Simulation summary

monoclinic CsLi3Ta2Nb2S12 in C2/m, monoclinic was studied in PBEsol, where its volume of the unit cell (40 atoms) equals 775.8 Å³ and its volume per atom equals 19.40 Å³. Within PBEsol, NbCo6Ge4Si2 in P-6m2 is found to have a unit cell volume (Z = 1) of 159.0 Å³ and a volume per atom of 12.23 Å³. triclinic Sb4Te4SeS3 in P1, triclinic was studied in PET-OMAD-S+D3(BJ) (machine-learned potential), where its unit cell volume equals 306.9 Å³ and its number of atoms in the cell equals 12. Within mBEEF, Y6PbGeC2 in Fm-3m is found to have a volume of the unit cell of 919.7 Å³, a number of formula units Z of 4 and a volume per atom of 22.99 Å³.